We ran r²SCAN+U on FeScTaO5 in P21, no. 4 and found that its crystal density is 5.82 g cm⁻³ and its signed distance to the hull of all other phases (positive above) is 19 meV atom⁻¹.